First-principles data

[r2SCAN] MoSb2S (C2/m), 121Sb Mössbauer spectrum: average isomer shift relative to InSb = -1.66 mm/s
[r2SCAN] Au5GeSb4 (I4/mmm), 121Sb Mössbauer spectrum: average isomer shift relative to InSb = -1.87 mm/s
[r2SCAN] Zr3TiC2Sb2 (P3m1), 121Sb Mössbauer spectrum: average isomer shift relative to InSb = 0.19 mm/s
[r2SCAN+rVV10] MnLa2Sb4 (P-4m2), 121Sb Mössbauer spectrum: average isomer shift relative to InSb = 0.01 mm/s